## monoclinic HfO2 (P21/c), N on O's site next to interstitial F
PBE0 results
remark: N_O–F_i(0) can rearrange into a lower defect; N_O–F_i can rearrange into a lower defect
transition level (0/−2) above Ev: 2.85 eV

## orthorhombic Ca2BiO2(AsO4) (Cmc21, No. 36), missing O atom (v_{O}), site 8b at 0.15 0.5 0.75
HSE06 results
transition level (+2/0) above Ev: 2.41 eV
transition level (+2/0) below Ec: 2.12 eV

## hexagonal barium telluride (P63/mmc, No. 194), substitutional O on the Te site (O_{Te})
r2SCAN+rVV10 with HSE06 band edges results
transition level (+2/0) above Ev: 0.17 eV
transition level (+2/0) below Ec: 1.83 eV

## RbSbS2 (P-1), interstitial H
DD-RSH-CAM results
transition level (+1/−1) above Ev: 2.06 eV
transition level (+1/−1) below Ec: 1.20 eV

## orthorhombic CaTi2O5 (Pbam, No. 55), O self-interstitial (O_{i})
r2SCAN with HSE06 band edges results
remark: further charges may be stable
triple donor level (+3/+2) above Ev: 0.71 eV
triple donor level (+3/+2) below Ec: 3.58 eV
transition level (+2/0) above Ev: 0.97 eV
transition level (+2/0) below Ec: 3.32 eV
transition level (0/−2) above Ev: 2.35 eV
transition level (0/−2) below Ec: 1.94 eV

## Sb2TeSe2 (R3m), interstitial H
r2SCAN+rVV10 with HSE06 band edges results
transition level (+1/−1) above Ev: 0.32 eV
transition level (+1/−1) below Ec: 0.33 eV

## Hf2TeS6 (C2/m), Te vacancy
r2SCAN+rVV10 with HSE06 band edges results
transition level (+2/0) above Ev: 0.66 eV
transition level (+2/0) below Ec: 1.09 eV
transition level (0/−2) above Ev: 0.80 eV
transition level (0/−2) below Ec: 0.96 eV
transition level (−2/−4) above Ev: 1.03 eV
transition level (−2/−4) below Ec: 0.72 eV

## β-germanium diselenide (P21/c, No. 14), Ge-on-Se antisite (Ge_{Se}), site 4e at 0.17 0.02 0.19
HSE06 results
transition level (+2/0) above Ev: 0.57 eV
transition level (+2/0) below Ec: 1.95 eV
acceptor level (0/−1) above Ev: 1.80 eV
acceptor level (0/−1) below Ec: 0.72 eV
double acceptor level (−1/−2) above Ev: 1.80 eV
double acceptor level (−1/−2) below Ec: 0.71 eV

## Ge3N4 (P31c), interstitial Ge
r2SCAN with HSE06 band edges results
double donor level (+2/+1) above Ev: 2.76 eV
double donor level (+2/+1) below Ec: 1.03 eV
donor level (+1/0) above Ev: 3.10 eV
donor level (+1/0) below Ec: 0.70 eV
transition level (0/−2) above Ev: 3.51 eV
transition level (0/−2) below Ec: 0.29 eV

## amorphous WO3, Mo on W's site, mean over sites
HSE06 results
remark: this method failed its lab check; a learned potential made the glass; the carrier often lies away from the defect
triple acceptor level (−2/−3) above Ev: 3.61 eV
triple acceptor level (−2/−3) below Ec: 0.15 eV
transition level (0/−2) above Ev: 3.42 eV
transition level (0/−2) below Ec: 0.35 eV
transition level (−1/−3) above Ev: 3.60 eV
transition level (−1/−3) below Ec: 0.17 eV

## C12H12CdCl2N2O2 (P-1), N vacancy
DD-RSH-CAM results
remark: further charges may be stable
donor level (+1/0) above Ev: 2.57 eV
donor level (+1/0) below Ec: 2.39 eV

## a-Al40O60, interstitial C atom (C_{i}), mean over sites
r2SCAN results
remark: the same calculation in HSE06 failed its lab check; a learned potential made the glass
triple donor level (+3/+2) above Ev: -0.36 eV
double donor level (+2/+1) above Ev: 2.62 eV
donor level (+1/0) above Ev: 2.15 eV
acceptor level (0/−1) above Ev: 2.98 eV
double acceptor level (−1/−2) above Ev: 3.44 eV
triple acceptor level (−2/−3) above Ev: 3.48 eV

## trigonal BaNbSbO6 (P-31c, No. 163), missing Nb atom (v_{Nb})
r2SCAN with HSE06 band edges results
transition level (−3/−5) above Ev: 3.99 eV
transition level (−3/−5) below Ec: 0.21 eV

## Ba3(AsO4)2 (R-3m), interstitial H
HSE06 results
transition level (+1/−1) above Ev: 4.34 eV
transition level (+1/−1) below Ec: 1.94 eV

## hexagonal calcium zinc oxysulfide (P63mc, No. 186), substitutional La on the Ca site (La_{Ca})
DD-RSH-CAM results
transition level (+1/−1) above Ev: 4.81 eV
transition level (+1/−1) below Ec: 0.16 eV

## AgInW2O8 (P2/c), In vacancy
r2SCAN with HSE06 band edges results
triple acceptor level (−2/−3) above Ev: 1.35 eV
triple acceptor level (−2/−3) below Ec: 2.17 eV

## monoclinic zirconia, Cl-vacancy pair (Cl_{O}–v_{Zr})
HSE06 results
remark: Cl_O–v_Zr(+1) can rearrange into a lower defect; the host may rearrange around Cl_O–v_Zr(+1); Cl_O–v_Zr can rearrange into a lower defect
transition level (+1/−1) above Ev: 1.43 eV
transition level (+1/−1) below Ec: 3.78 eV

## tetragonal CaAl2Te4 (P4/nbm, No. 125), Te-on-Al antisite (Te_{Al}), site 2d at 0.75 0.25 0.5
HSE06 results
remark: further charges may be stable
donor level (+1/0) above Ev: 0.97 eV
donor level (+1/0) below Ec: 1.01 eV
acceptor level (0/−1) above Ev: 1.28 eV
acceptor level (0/−1) below Ec: 0.70 eV
transition level (−1/−3) above Ev: 1.95 eV
transition level (−1/−3) below Ec: 0.02 eV

## CuCdGaS3 (Cm), S vacancy, site 2a at 0.51 0 0.23
r2SCAN with HSE06 band edges results
transition level (+2/0) above Ev: 0.15 eV
transition level (+2/0) below Ec: 1.27 eV

## Zn2GeSiN4 (I-4), P on Si's site
r2SCAN with HSE06 band edges results
donor level (+1/0) above Ev: 3.96 eV
donor level (+1/0) below Ec: 0.04 eV

## Ag3AuSe2 (I4132), Au vacancy
r2SCAN with HSE06 band edges results
acceptor level (0/−1) above Ev: 0.04 eV
acceptor level (0/−1) below Ec: 0.85 eV

## double perovskite Ba2InSbO6, substitutional Mg on the In site (Mg_{In})
r2SCAN with HSE06 band edges results
remark: further charges may be stable
acceptor level (0/−1) above Ev: 0.73 eV
acceptor level (0/−1) below Ec: 1.89 eV

## tetragonal Ba2HfTiO6 (P4mm, No. 99), missing O atom (v_{O}), site 1b at 0.5 0.5 0.96
HSE06 results
remark: further charges may be stable
double donor level (+2/+1) above Ev: 3.40 eV
double donor level (+2/+1) below Ec: 0.65 eV

## 2H-tungsten disulfide, C-Ta pair (C_{S}–Ta_{W})
r2SCAN results
double acceptor level (−1/−2) above Ev: 0.90 eV